Simulation summary

DFT-r2SCAN predicts that Hf3ZnO (space group Pm-3m) has a ρ_calc of 12.32 g/cm³, an energy relative to the most stable decomposition products of 281 meV per atom, an E_coh of 5.67 eV per atom and a density of states at the Fermi level of 0.62 per eV per atom.

r2SCAN+U predicts that V2Tl3LiCl9 (space group C2/m) has an E_f of -1.5 eV per atom.

DFT-r2SCAN predicts that Hf2ON2 (space group P1) has a shortest Hf–N bond length of 2.05 Å and a shortest Hf–O bond length of 2.08 Å.

DFT-r2SCAN predicts that SnAgYSr (space group F-43m) has a free-carrier plasma frequency of 2.90 eV, a Fermi velocity vF (rms) of 4.52 ×10⁵ m/s and a product of electrical resistivity ρ and carrier mean free path λ of 30.4 ×10⁻¹⁶ Ω m².

r2SCAN+rVV10 with HSE06 band edges gives monoclinic Y2Si2O7(110) covered by cubic Ag(100) (remark: this method failed a lab check: a barrier's change between two metals on one substrate) an electron Schottky barrier of 2.49 eV and a hole Schottky barrier of 4.12 eV.

DFT-r2SCAN gives Sc4PS3 (space group Pm-3m) a free-carrier plasma frequency of 5.54 eV, a Fermi velocity vF (rms) of 6.87 ×10⁵ m/s and a product of electrical resistivity ρ and carrier mean free path λ of 11.3 ×10⁻¹⁶ Ω m².

r2SCAN+rVV10 with HSE06 band edges predicts that the PtSe2 monolayer/Ru(0001) interface (remark: this method failed a lab check: a barrier's change between two contacts, against spectra) has an electron Schottky barrier of 1.14 eV and a hole Schottky barrier of 0.606 eV.

DFT-r2SCAN gives HfNbCN (space group R3m) a CIELAB lightness of 83, a CIELAB a* of -1, a CIE b* of 34 and a C* (CIELAB color) of 34.

r2SCAN+U predicts that NaCuSO4F (space group C2/c) has an average spin moment per Cu atom including induced moments of 1 Bohr magnetons.

DFT-r2SCAN predicts that CoYP (space group P6_3/mmc) has a spectral width of the indefinite-permittivity range of 0.00 eV and a mean imaginary dielectric constant ε₂ due to interband transitions at wavelengths of 800 to 2500 nm of 31.

DFT-HSE06 gives MoSeTe (space group R3m) (biaxial ε∥ = +3%, (0001) plane) a calculated band gap of 0.8 eV.

HSE06, on the structure from r2SCAN predicts that FeSi22O48P (space group P1) has an optical dielectric constant of 2.39.

r2SCAN with spin–orbit coupling gives electrons as charge carriers in CsBrF6 (space group R-3) (remark: The electrons are so heavy that they may hop rather than move in bands, which the calculation assumes) a Seebeck coefficient (1e+18 cm⁻³ doping, 900 K) of -819 uV/K, a Seebeck coefficient (1e+19 cm⁻³ doping, 900 K) of -620 uV/K, a Seebeck coefficient (1e+20 cm⁻³ doping, 900 K) of -422 uV/K and a Seebeck coefficient (1e+21 cm⁻³ doping, 900 K) of -219 uV/K.

r2SCAN with hybrid band edges predicts that amorphous Al0.5B0.5O0.33N0.78/GaN (remark: a learned potential made the glass) has a valence band discontinuity ΔEv (positive if higher in GaN) of -0.454 eV.

r2SCAN+rVV10 gives the Ru(0001)/K-terminated KMgF3(001) (cubic perovskite structure) interface (remark: this method failed a lab check: a work of adhesion's change between two substrates) a work of separation W_sep of 0.34 J/m2, an effective work of adhesion min(W_sep, 2γ_metal) of 0.34 J/m2 and a wetting angle θ of 154 °.

DFT-r2SCAN predicts that NiCu (space group P63/mmc) has an elastic modulus c11 of 316 GPa, an elastic modulus c12 of 157 GPa, an elastic modulus c13 of 110 GPa, an elastic modulus c33 of 346 GPa and an elastic modulus c44 of 55.9 GPa.

DFT-PBEsol predicts that In2CuPSe2 (space group I-4m2) has a minimum optical phonon frequency ω_min at the Γ point (imaginary modes negative) of 48.36 cm-1.

DFT-r2SCAN predicts that Hf4Si3AsTe4 (space group Pmm2) has a ħω_p (r²SCAN) of 3.31 eV, a r2SCAN resistivity of a square wire of width 8 nm at room temperature of 29.8 μΩ·cm, a Ziman resistivity ρe-ph at T = 77 K (r²SCAN) of 2.36 μΩ·cm, a τ_Drude (300 K, r2SCAN) of 25.0 fs, a phonon-limited temperature coefficient of resistivity α (r2SCAN, 300 K) of 0.385 % per K and a ratio of the largest to the smallest principal resistivity calculated with r2SCAN of 21.71.

r2SCAN+rVV10 predicts that C18H12O14Yb2 (space group P-1) has a mean net atomic charge of Yb from Bader analysis of 2.28 e, a mean net atomic charge of H from Bader analysis of 0.27 e, a mean net atomic charge of C from Bader analysis of 0.56 e and a mean net atomic charge of O from Bader analysis of -1.28 e.

DFT-r2SCAN gives SnInSc (space group Cmcm) a Sn 5s PDOS per atom integrated over occupied states of 1.4, a tin 5s band centre (filled states only, Fermi level at zero) of -7.33 eV, a Sn 5p PDOS per atom integrated over occupied states of 2.9 and a tin 5p band centre (filled states only, Fermi level at zero) of -2.76 eV.

r2SCAN with HSE06 band edges gives a F substitutional on O in Bi10O24Se3 (space group C2) (4c lattice site at (0.22, 0.28, 0.31) in reduced coordinates) a (1-/1+) thermodynamic transition level above the valence band edge of 1.79 eV and a (1-/1+) thermodynamic transition level below the conduction band edge of 2.12 eV.

DFT-r2SCAN gives AgAl5Se8 (space group C2) an electron effective mass mn* (density of states) of 0.27 m_0, an effective DOS Nc (T = 300 K) of 3.5e+18 per cm³, a ΔE to next CB of 0.35 eV, an effective mass of a hole (m*h) of 1.5 m_0, a valence band DOS mass of 2.0 m_0 and a Nv at room temperature of 6.9e+19 per cm³.

r2SCAN+rVV10 predicts that ScLi3Cl6 (space group P6_3/mcm) has a total magnetic moment per atom of 0.0 μ_B/atom.

r2SCAN+rVV10 gives SnZnK2Br6 (space group R3) an electron effective mass of 0.68 m_0.